When neutral O_i in Ir2B3 [P6_3/mmc, hexagonal] (70-atom cell) is calculated with HSE06 hybrid DFT (remark: doubtful: the cells may differ in a second way, such as a distortion that only some of them made, so their differences needn't come from the stated change), the density of states within about 0.4 eV of the Fermi energy is 0.146 states/eV per atom.